{"formula": "V3Cr3Sn2", "sg": "R32", "xc": "DFT (r2SCAN)", "unit cell volume (hexagonal axes) [Å³]": 391.4, "number of formula units Z": 3}
{"formula": "Ge2Si", "sg": "I-4m2", "xc": "hybrid DFT (HSE06)", "conventional cell volume [Å³]": 262.6, "number of atoms in the cell": 12}
{"formula": "In4Al2N3P3", "sg": "C222", "xc": "MACE-MPA-0 (machine-learned potential)", "conventional cell volume [Å³]": 438.6, "number of atoms in the cell": 24, "volume per atom [Å³]": 18.28}
{"formula": "PtC", "sg": "R-3m", "xc": "r²SCAN+rVV10", "conventional cell volume (hexagonal axes, Z = 6) [Å³]": 144.5}
{"formula": "chalcopyrite BeGeAs2", "xc": "DFT (LDA)", "cell volume V (Z = 4) [Å³]": 307.1}
{"formula": "KLu5S8", "sg": "C2/m", "xc": "r²SCAN+rVV10", "cell volume (Z = 2) [Å³]": 690.2, "volume per atom [Å³]": 24.65}
{"formula": "MnN", "sg": "I4/mmm", "xc": "PET-OMat-S (machine-learned potential)", "conventional cell volume [Å³]": 33.54, "number of formula units Z": 2, "volume per atom [Å³]": 8.385}
{"formula": "In5GaAs2Bi4", "sg": "C2", "xc": "r²SCAN+SOC", "unit cell volume [Å³]": 814.5, "number of formula units Z": 2, "volume per atom [Å³]": 33.94}
{"formula": "C18H10N2O2S2", "sg": "Cc", "xc": "r²SCAN+rVV10", "unit cell volume (Z = 4) [Å³]": 1380}
{"formula": "Cu2SiSeS2", "sg": "Imm2", "xc": "DFT (r2SCAN)", "unit cell volume [Å³]": 222.4, "number of atoms in the cell": 12}
{"formula": "zinc-blende CdSe", "xc": "PET-OMat-S (machine-learned potential)", "conventional cell volume [Å³]": 239.2, "number of atoms in the cell": 8}
{"formula": "rock-salt InN", "xc": "DFT (r2SCAN)", "volume of the unit cell [Å³]": 100.9, "number of formula units Z": 4, "volume per atom [Å³]": 12.61}